Ni$_{4}$Au$_{2}$Si$_{7}$, slab cut parallel to the (001) plane, about 8 Å thick by TM → density of states within about 0.2 eV of the Fermi energy 0.465 states/eV per atom
hexagonal diterbium trioxide, +2% biaxial strain in the (0001) plane, other dimensions held by DFT-PBEsol (remark: doubtful: the cells may be in different spin or electronic states, so their differences needn't come from the stated change) → density of states within about 0.2 eV of the Fermi energy 2.471 states/eV per atom, total energy per atom referenced to zero strain 8.203 meV/atom